{"formula": "BaCuScTe2Se", "sg": "Cmcm", "case": "N on Te's site, in the growth that favours it most", "xc": "r²SCAN+rVV10 with HSE06 band edges", "formation energy at the VBM for charge state 0 [eV]": 2.72, "formation energy at the VBM for charge state -1 [eV]": 2.74}
{"formula": "Ag2SiTe3", "sg": "Cc, monoclinic", "case": "V_Te, at (0.39, 0.42, 0.11) on Wyckoff site 4a, growth optimized to form this defect", "xc": "r²SCAN+rVV10 with HSE06 band edges", "formation energy at the VBM for charge state 0 [eV]": 1.11, "formation energy at the VBM for charge state -1 [eV]": 2.06, "formation energy at the VBM for charge state -2 [eV]": 3.32, "formation energy at the VBM for charge state -3 [eV]": 4.64, "formation energy at the VBM for charge state -4 [eV]": 5.74}
{"formula": "MgS", "sg": "F-43m, cubic", "case": "V_S, under the most favorable growth conditions for the defect", "xc": "r²SCAN with HSE06 band edges", "formation energy at the VBM for charge state +2 [eV]": -3.17, "formation energy at the VBM for charge state +1 [eV]": -0.94, "formation energy at the VBM for charge state 0 [eV]": 1.54, "formation energy at the VBM for charge state -1 [eV]": 6.12, "formation energy at the VBM for charge state -2 [eV]": 11.50}
{"formula": "BaMgO2", "sg": "P4/nmm", "case": "interstitial H, in the growth that favours it most", "xc": "r²SCAN with HSE06 band edges", "formation energy at the VBM for charge state +1 [eV]": -1.23, "formation energy at the VBM for charge state -1 [eV]": 4.98}
{"formula": "YAG (Al5O12Y3)", "case": "Er_Y, under the most favorable growth conditions for the defect", "xc": "r²SCAN with HSE06 band edges", "formation energy at the VBM for charge state 0 [eV]": 0.11}
{"formula": "NdBi2O4I", "sg": "P4/mmm", "case": "Co on Nd's site, in the growth that favours it most", "xc": "r²SCAN with HSE06 band edges", "remark": "further charges may be stable", "formation energy at the VBM for charge state +2 [eV]": 2.81, "formation energy at the VBM for charge state +1 [eV]": 2.25, "formation energy at the VBM for charge state 0 [eV]": 2.77, "formation energy at the VBM for charge state -1 [eV]": 3.55}
{"formula": "AgZr2(PO4)3", "sg": "R-3c", "case": "O vacancy, site 36f at 0.02 0.2 0.2, in the growth that favours it most", "xc": "r²SCAN with HSE06 band edges", "remark": "further charges may be stable", "formation energy at the VBM for charge state +2 [eV]": -1.53, "formation energy at the VBM for charge state +1 [eV]": 1.65, "formation energy at the VBM for charge state 0 [eV]": 3.20, "formation energy at the VBM for charge state -1 [eV]": 7.81}
{"formula": "wurtzite BP", "case": "Si_P, under the most favorable growth conditions for the defect", "xc": "r²SCAN with HSE06 band edges", "formation energy at the VBM for charge state 0 [eV]": 1.43, "formation energy at the VBM for charge state -1 [eV]": 1.50}
{"formula": "BiLuO3", "sg": "C2/c, monoclinic", "case": "Zr_Lu, Wyckoff position 4c at (0.25, 0.25, 0), growth conditions giving the defect its lowest formation energy", "xc": "r²SCAN with HSE06 band edges", "formation energy at the VBM for charge state +1 [eV]": -2.24, "formation energy at the VBM for charge state 0 [eV]": 1.02, "formation energy at the VBM for charge state -1 [eV]": 4.56}
{"formula": "NaPZn", "sg": "P4/nmm, tetragonal", "case": "O_P, under the most favorable growth conditions for the defect", "xc": "r²SCAN with HSE06 band edges", "remark": "further charges may be stable", "formation energy at the VBM for charge state +1 [eV]": 1.33, "formation energy at the VBM for charge state 0 [eV]": 2.69, "formation energy at the VBM for charge state -1 [eV]": 3.86}
{"formula": "S3Sc2", "sg": "Fddd, orthorhombic", "case": "S_i, under the most favorable growth conditions for the defect", "xc": "r²SCAN with HSE06 band edges", "remark": "further charges may be stable", "formation energy at the VBM for charge state 0 [eV]": 1.45}
{"formula": "Sr3WN4", "sg": "Pmn21", "case": "N on W's site, in the growth that favours it most", "xc": "r²SCAN with HSE06 band edges", "formation energy at the VBM for charge state +2 [eV]": 2.31, "formation energy at the VBM for charge state +1 [eV]": 3.83, "formation energy at the VBM for charge state -1 [eV]": 7.55}
{"formula": "ordered Mg0.5Zn0.5Se", "sg": "Pmc21, orthorhombic", "case": "Mg_Zn, under the most favorable growth conditions for the defect", "xc": "r²SCAN+rVV10 with HSE06 band edges", "formation energy at the VBM for charge state 0 [eV]": -0.02}
{"formula": "B5IO9Ra2", "sg": "Pnn2, orthorhombic", "case": "O_I, at (0, 0, 0.64) on Wyckoff site 2a, growth optimized to form this defect", "xc": "r²SCAN with HSE06 band edges", "formation energy at the VBM for charge state 0 [eV]": 2.03, "formation energy at the VBM for charge state -1 [eV]": 3.43}
{"formula": "As2BaO8Zn2", "sg": "P21/c, monoclinic", "case": "Si_As, 4e site, x = 0.06, y = 0.09, z = 0.74, in the growth limit that most favours the defect", "xc": "r²SCAN with HSE06 band edges", "remark": "further charges may be stable", "formation energy at the VBM for charge state +1 [eV]": 1.83, "formation energy at the VBM for charge state 0 [eV]": 1.55, "formation energy at the VBM for charge state -1 [eV]": 3.63}
{"formula": "BrMoNdO4", "sg": "P-1, triclinic", "case": "V_O, 2i site, fractional coordinates 0.18, 0.51, 0.46, growth regime where this defect forms most readily", "xc": "r²SCAN with HSE06 band edges", "formation energy at the VBM for charge state 0 [eV]": 2.77, "formation energy at the VBM for charge state -1 [eV]": 5.62}